Calculated properties

formula  symmetry  case  functional  result  experiment
CdSnAs2  P-4m2  -  HSE06  bandgap calculated with spin–orbit coupling (SOC) 0.00 eV  CdSnAs2 (chalcopyrite, I-42d): band gap 0.26 eV
SrYCuS3  Pnma  temperature: 300 K  r2SCAN  median group speed of heat-carrying modes in the direction of poorest heat conduction 2.0 km/s; median relaxation time of heat-carrying phonons along the lowest-κ direction 13 ps  -
NbAg4  I4/m  -2% biaxial strain parallel to (001)  r2SCAN  lowest optical phonon frequency at Γ (imaginary shown as negative) 115.4 cm-1  -
BaSrRhP  Amm2  -  r2SCAN+rVV10  main component Vzz of the EFG tensor at Ba 6.23 ×10²¹ V/m²; quadrupole asymmetry parameter for barium 0.24; Ba quadrupolar coupling constant CQ (absolute value) 35.5 MHz; highest NQR transition frequency for Ba 17.9 MHz; main component Vzz of the EFG tensor at Sr 5.11 ×10²¹ V/m²; quadrupole asymmetry parameter for strontium 0.58  -
ZnSnSe3  I-42d  -  r2SCAN+rVV10  mass density 5.27 g cm⁻³; atomization energy per atom 3.21 eV per atom  -
Ti4Ga3Hg  I4/mmm  -  MACE-MPA-0 (machine-learned potential)  lowest optical phonon frequency at Γ (imaginary shown as negative) 83.95 cm-1  -
SrLaPSe  R3m  -0.8% biaxial strain parallel to (0001)  r2SCAN  lowest optical phonon frequency at Γ (imaginary shown as negative) 95.02 cm-1; ⟨ε∞⟩ 7.341; zero-frequency electronic refractive index (directional average) 2.709  -
orthorhombic AlTaO4(010) with a cubic Si(111) overlayer  -  -  r2SCAN+rVV10  minimum distance across the interface d_min 1.74 Å  -
C11H8Cl2N2O2  P-1  -  HSE06  calculated smallest direct band-gap energy Eg,dir 3.62 eV; bandgap calculated with spin–orbit coupling (SOC) 3.53 eV  -
MgCr3Am4O12  P-1  -  r2SCAN+U  chromium 3d occupation number per atom 4.1; centroid of the occupied Cr 3d PDOS (EF = 0) -3.09 eV; americium 6d occupation number per atom 1.2; centroid of the occupied Am 6d PDOS (EF = 0) -4.57 eV; americium 5f occupation number per atom 6.2; centroid of the occupied Am 5f PDOS (EF = 0) -1.00 eV  -
La2UTc2  P4/mbm  -  r2SCAN+rVV10  enthalpy of formation 0.1 eV per atom  -
CaCoNi2Ga4  R-3m  -  r2SCAN  normalized volume derivative of the magnetic moment, (V/M)(dM/dV) 0.63; K 85.8 GPa  -